## zinc-blende AlSb, under biaxial strain of +0.8% in the (110) plane
PET-OMat-S (machine-learned potential) results
total energy per atom referenced to zero strain: 1.306 meV per atom
average in-plane normal stress (+ tensile, − compressive): 0.837 GPa